{"compound": "spinel MnFe₂O₄", "system": "start: r²SCAN", "method": "spin-polarised G0W0@r²SCAN (with PBEsol+U's spin-orbit coupling added)", "splitting of the conduction edge between the spins by G0W0 from r2SCAN with spin-orbit coupling [eV]": 2.08, "margin from the conduction edge up to the lowest empty d level by G0W0 from r2SCAN with spin-orbit coupling [eV]": 0.00}
{"compound": "MnVO₃-I", "system": "start: r²SCAN", "method": "spin-polarised G0W0@r²SCAN (with PBEsol+U's spin-orbit coupling added)", "splitting of the conduction edge between the spins by G0W0 from r2SCAN with spin-orbit coupling [eV]": 0.00, "margin from the conduction edge up to the lowest empty d level by G0W0 from r2SCAN with spin-orbit coupling [eV]": 0.00}